At the r2SCAN+rVV10 level, NaTlCdCl<sub>6</sub> (P-31c) shows an average Bader volume of Na of 9.4 Å³, an average Bader volume of Tl of 17.5 Å³, an average Bader volume of Cd of 15.7 Å³ and an average Bader volume of Cl of 31.2 Å³. At the r2SCAN+rVV10 level, a La(001)/diamond-structured C(111) stack (remark: this method failed its lab check) shows a work of separation of 2.09 J/m^2, a work of adhesion (limited to the metal's work of cohesion) of 1.68 J/m^2 and a contact angle of 0 deg. As measured, La on C (graphite) has a work of adhesion of 1.22 J/m² (1173 K, liquid metal, contact angle). According to r2SCAN, Y2Te4O11 (C2/c) has a number of electrons in occupied 4d states per Y atom of 1.1, a DOS-weighted average of E − E<sub>VBM</sub> over occupied Y 4d states of -3.29 eV, a number of electrons in occupied 5s states per Te atom of 1.3, a DOS-weighted average of E − E<sub>VBM</sub> over occupied Te 5s states of -8.07 eV, a number of electrons in occupied 5p states per Te atom of 1.9 and a DOS-weighted average of E − E<sub>VBM</sub> over occupied Te 5p states of -4.28 eV. At the r2SCAN level, ZrTi2Ag (P4/mmm) shows a C<sub>11</sub> of 159 GPa, a C<sub>12</sub> of 24.1 GPa, a C<sub>13</sub> of 81.9 GPa, a C<sub>33</sub> of 124 GPa, a C<sub>44</sub> of 71.5 GPa and a C<sub>66</sub> of 30.1 GPa. At the LDA level, WAg<sub>2</sub>Cu (P4/mmm) shows a formation energy from the elements of 0.38 eV/atom. According to r2SCAN, Ca<sub>2</sub>Sn<sub>4</sub>Se<sub>3</sub>S<sub>3</sub> (P2/c) ((2,2) superlattice) has a calculated E<sub>gap</sub> of 0.61 eV. According to r2SCAN, Sr<sub>3</sub>B<sub>2</sub>N<sub>4</sub> (Pm-3m) has a formation energy from the elements of -1.28 eV/atom. At the rVV10 level, Sn<sub>4</sub>S<sub>7</sub>Te (Pm) shows a lowest optical-branch frequency at the BZ center (negative for an imaginary mode) of 25.11 cm⁻¹. At the r2SCAN+rVV10 level, a Pt(111)/BaWO<sub>4</sub>(001) stack (remark: this method failed a lab check: a work of adhesion's change between two substrates) shows a work of separation of 0.73 J/m^2, a work of adhesion (limited to the metal's work of cohesion) of 0.73 J/m^2 and a contact angle of 131 deg. At the r2SCAN+rVV10 level, R-3m RbTbS2(10-14) on F-43m AlSb(110) shows a work of separation of 0.50 J/m^2, a shortest nearest-neighbor distance across the interface of 2.35 Å and a potential step due to the interface dipole of -1.54 eV. At the r2SCAN level, CaAgP (P63/mmc) (elements: metals) (remark: another defect is cheaper) shows a lowest E<sub>f</sub> (antisite pair) of 2.65 eV. According to r2SCAN+rVV10, K<sub>2</sub>As<sub>2</sub>P (Fmmm) has a m<sub>e</sub>* of 0.72 m₀.